DFT results

chalcopyrite-type ZnGeP2
functional: HSE06+D3
unit-cell volume (Z = 4): 310.1 Å³
volume per atom: 19.38 Å³

GaAs [P6_3/mmc]
functional: GFN1-xTB (tight binding)
unit-cell volume (Z = 2): 79.25 Å³
volume per atom: 19.81 Å³

Nb8In [I4/mmm]
functional: r²SCAN
unit-cell volume: 332.2 Å³
number of atoms in the cell: 18

KClO4 [P2_1/m]
functional: r²SCAN
unit-cell volume: 181.8 Å³
number of atoms in the cell: 12
volume per atom: 15.15 Å³

Nb3Au [Pm-3n]
functional: r²SCAN
unit-cell volume (Z = 2): 141.9 Å³

NbCuZn11 [C2/m]
functional: r²SCAN
unit-cell volume: 364.0 Å³
number of formula units Z: 2

K4CuTeO6 [P-1]
functional: r²SCAN+U
unit-cell volume (Z = 2): 360.7 Å³

Ge3Sn3N8 [Imm2]
functional: GGA-PBE
unit-cell volume: 335.8 Å³
number of formula units Z: 2

KMnSe2 [I-4m2]
functional: BEEF-vdW
unit-cell volume (Z = 2): 222.7 Å³

Ag2Al5 [C2/m]
functional: r²SCAN
unit-cell volume (14 atoms): 227.4 Å³

YIrSi3 [I4mm]
functional: r²SCAN
unit-cell volume: 170.4 Å³
number of formula units Z: 2

Cu [Fm-3m]
functional: GGA-PBE
unit-cell volume: 47.83 Å³
number of atoms in the cell: 4
volume per atom: 11.96 Å³